* InMn2AgSe4 (I-42m): r2SCAN+rVV10 vibrational entropy S_vib at T = 50 K 62.4 J/(mol K), vibrational entropy S_vib at T = 100 K 139.2 J/(mol K), vibrational entropy S_vib at T = 200 K 252.0 J/(mol K), vibrational entropy S_vib at T = 298 K 326.4 J/(mol K), vibrational entropy S_vib at T = 600 K 462.4 J/(mol K), vibrational entropy S_vib at T = 1000 K 564.0 J/(mol K)
* C7H6N4Zn (C2/c): r2SCAN+rVV10 vibrational entropy S_vib at T = 50 K 22 J/(mol K), vibrational entropy S_vib at T = 100 K 58 J/(mol K), vibrational entropy S_vib at T = 200 K 124 J/(mol K), vibrational entropy S_vib at T = 298 K 182 J/(mol K), vibrational entropy S_vib at T = 600 K 340 J/(mol K), vibrational entropy S_vib at T = 1000 K 506 J/(mol K)
* Ba4Ga6O12S (I-43m): r2SCAN meta-GGA vibrational entropy S_vib at T = 50 K 74 J/(mol K), vibrational entropy S_vib at T = 100 K 202 J/(mol K), vibrational entropy S_vib at T = 200 K 426 J/(mol K), vibrational entropy S_vib at T = 298 K 596 J/(mol K), vibrational entropy S_vib at T = 600 K 945 J/(mol K), vibrational entropy S_vib at T = 1000 K 1226 J/(mol K)
* ZnO (P3m1): r2SCAN meta-GGA vibrational entropy S_vib at T = 50 K 3.6 J/(mol K), vibrational entropy S_vib at T = 100 K 12.4 J/(mol K), vibrational entropy S_vib at T = 200 K 29.6 J/(mol K), vibrational entropy S_vib at T = 298 K 44.2 J/(mol K), vibrational entropy S_vib at T = 600 K 75.0 J/(mol K), vibrational entropy S_vib at T = 1000 K 99.4 J/(mol K) [observed: ZnO (zincite, P63mc): standard entropy = 43.64 J/(mol K) (298 K)]
* AuRhS2 (C2/c): r2SCAN meta-GGA vibrational entropy S_vib at T = 50 K 16.8 J/(mol K), vibrational entropy S_vib at T = 100 K 41.2 J/(mol K), vibrational entropy S_vib at T = 200 K 84.8 J/(mol K), vibrational entropy S_vib at T = 298 K 118.0 J/(mol K), vibrational entropy S_vib at T = 600 K 183.2 J/(mol K), vibrational entropy S_vib at T = 1000 K 233.2 J/(mol K)
* antiperovskite InNd3N (Pm-3m): r2SCAN meta-GGA vibrational entropy S_vib at T = 50 K 30.0 J/(mol K), vibrational entropy S_vib at T = 100 K 80.0 J/(mol K), vibrational entropy S_vib at T = 200 K 149.0 J/(mol K), vibrational entropy S_vib at T = 298 K 194.5 J/(mol K), vibrational entropy S_vib at T = 600 K 279.0 J/(mol K), vibrational entropy S_vib at T = 1000 K 342.0 J/(mol K)
* antifluorite Li2Te (Fm-3m): r2SCAN meta-GGA vibrational entropy S_vib at T = 50 K 10.8 J/(mol K), vibrational entropy S_vib at T = 100 K 29.4 J/(mol K), vibrational entropy S_vib at T = 200 K 63.6 J/(mol K), vibrational entropy S_vib at T = 298 K 89.1 J/(mol K), vibrational entropy S_vib at T = 600 K 138.6 J/(mol K), vibrational entropy S_vib at T = 1000 K 176.1 J/(mol K)
* NbAg3Te2Se2 (Cmm2): r2SCAN+rVV10 vibrational entropy S_vib at T = 50 K 68.8 J/(mol K), vibrational entropy S_vib at T = 100 K 150.4 J/(mol K), vibrational entropy S_vib at T = 200 K 266.4 J/(mol K), vibrational entropy S_vib at T = 298 K 341.6 J/(mol K), vibrational entropy S_vib at T = 600 K 477.6 J/(mol K), vibrational entropy S_vib at T = 1000 K 579.2 J/(mol K)
* V3Si2O8 (Pc): r2SCAN+U vibrational entropy S_vib at T = 50 K 4 J/(mol K), vibrational entropy S_vib at T = 100 K 26 J/(mol K), vibrational entropy S_vib at T = 200 K 100 J/(mol K), vibrational entropy S_vib at T = 298 K 174 J/(mol K), vibrational entropy S_vib at T = 600 K 354 J/(mol K), vibrational entropy S_vib at T = 1000 K 506 J/(mol K)
* Rh2CaGe2 (I4/mmm): r2SCAN meta-GGA vibrational entropy S_vib at T = 50 K 12.0 J/(mol K), vibrational entropy S_vib at T = 100 K 47.5 J/(mol K), vibrational entropy S_vib at T = 200 K 112.0 J/(mol K), vibrational entropy S_vib at T = 298 K 157.5 J/(mol K), vibrational entropy S_vib at T = 600 K 241.5 J/(mol K), vibrational entropy S_vib at T = 1000 K 304.5 J/(mol K)
* ZnCu2O4 (R3m): r2SCAN meta-GGA vibrational entropy S_vib at T = 50 K 5.6 J/(mol K), vibrational entropy S_vib at T = 100 K 27.3 J/(mol K), vibrational entropy S_vib at T = 200 K 82.6 J/(mol K), vibrational entropy S_vib at T = 298 K 132.3 J/(mol K), vibrational entropy S_vib at T = 600 K 239.4 J/(mol K), vibrational entropy S_vib at T = 1000 K 325.5 J/(mol K)
* Rb3BP2 (C2/c): r2SCAN+rVV10 vibrational entropy S_vib at T = 50 K 49.8 J/(mol K), vibrational entropy S_vib at T = 100 K 111.6 J/(mol K), vibrational entropy S_vib at T = 200 K 191.4 J/(mol K), vibrational entropy S_vib at T = 298 K 243.0 J/(mol K), vibrational entropy S_vib at T = 600 K 340.2 J/(mol K), vibrational entropy S_vib at T = 1000 K 414.6 J/(mol K)